Computed values

crystal; space group; system; method; remark; result
AlO3Ti; No. 148; (0001)-plane biaxial strain: +1%, cell clamped out of plane; PBEsol+DMFT; -; γ 25.390 mJ/(mol K²)
Sr3Rh4Sn13; Pm-3n; -; r2SCAN; -; "energy above the convex hull 5 meV atom⁻¹; cohesive energy E_c 3.99 eV per atom; D(E_F) 0.48 per eV per atom; band value of the electronic specific heat coefficient 22.4 mJ/(mol K²); ρ 7.67 g cm⁻³; formation energy with SOC -0.507 eV per atom"
AgAu2Zn; No. 44; -; r2SCAN; -; "energy above the convex hull 35 meV atom⁻¹; cohesive energy E_c 2.92 eV per atom; D(E_F) 0.28 per eV per atom; band value of the electronic specific heat coefficient 2.60 mJ/(mol K²); ρ 14.17 g cm⁻³; formation energy with SOC -0.130 eV per atom"
Cu12Sr2Zn5; No. 166; -; r2SCAN; -; "energy above the convex hull 48 meV atom⁻¹; cohesive energy E_c 3.11 eV per atom; D(E_F) 0.38 per eV per atom; band value of the electronic specific heat coefficient 16.9 mJ/(mol K²); ρ 7.49 g cm⁻³"
AlCo7; No. 225; (001)-plane biaxial strain: +1.6%, cell clamped out of plane; PBEsol+DMFT; -; γ 97.76 mJ/(mol K²)
amorphous (In2O3)0.538(MgO)0.308(SnO2)0.154; -; -; r2SCAN+rVV10; a learned potential made the glass; "vibrational entropy at 300 K 2.56 k_B per atom; phonon zero-point energy 62.6 meV atom⁻¹"
Ni7Pt; No. 65; +1.6% isotropic strain within the (001) plane; PBEsol+DMFT; -; γ 128.48 mJ/(mol K²)
Hf2N2Ti; No. 166; +2.25% [0001]/[1-100] shear strain; PBEsol+DMFT; -; γ 3.915 mJ/(mol K²)
O10Te2V2Zn; No. 2; -; r2SCAN; -; "molar heat capacity at constant volume at 50 K 45 J/(mol K); molar heat capacity at constant volume at 100 K 118 J/(mol K); molar heat capacity at constant volume at 200 K 222 J/(mol K); molar heat capacity at constant volume at 298 K 279 J/(mol K); molar heat capacity at constant volume at 600 K 344 J/(mol K); molar heat capacity at constant volume at 1000 K 362 J/(mol K)"
PbPdSe; No. 29; -; PBEsol+DMFT; -; γ 1.662 mJ/(mol K²)
Er3NdS6; No. 11; -; r2SCAN; -; "molar heat capacity at constant volume at 50 K 66 J/(mol K); molar heat capacity at constant volume at 100 K 144 J/(mol K); molar heat capacity at constant volume at 200 K 211 J/(mol K); molar heat capacity at constant volume at 298 K 231 J/(mol K); molar heat capacity at constant volume at 600 K 245 J/(mol K); molar heat capacity at constant volume at 1000 K 248 J/(mol K)"
CrGa; P213; -; PBEsol+DMFT; not the ground state; γ 17.050 mJ/(mol K²)
CdCl2H2O2Yb; No. 156; -; r2SCAN+rVV10; -; "energy above the convex hull 55 meV atom⁻¹; cohesive energy E_c 3.90 eV per atom; D(E_F) 0.45 per eV per atom; band value of the electronic specific heat coefficient 8.48 mJ/(mol K²); ρ 5.28 g cm⁻³; formation energy with SOC -1.828 eV per atom"
Ca2HfN4Ta; No. 10; -; r2SCAN; -; "energy above the convex hull 2 meV atom⁻¹; cohesive energy E_c 6.34 eV per atom; D(E_F) 0.19 per eV per atom; band value of the electronic specific heat coefficient 3.60 mJ/(mol K²); ρ 8.26 g cm⁻³; formation energy with SOC -1.628 eV per atom"
In2Mg6N; No. 225; -; r2SCAN; -; "energy above the convex hull 38 meV atom⁻¹; cohesive energy E_c 2.51 eV per atom; D(E_F) 0.39 per eV per atom; band value of the electronic specific heat coefficient 8.28 mJ/(mol K²); ρ 3.75 g cm⁻³"
Cu5Ge; No. 65; -; r2SCAN; -; "molar heat capacity at constant volume at 50 K 43.2 J/(mol K); molar heat capacity at constant volume at 100 K 100.2 J/(mol K); molar heat capacity at constant volume at 200 K 134.4 J/(mol K); molar heat capacity at constant volume at 298 K 142.2 J/(mol K); molar heat capacity at constant volume at 600 K 147.6 J/(mol K); molar heat capacity at constant volume at 1000 K 148.8 J/(mol K)"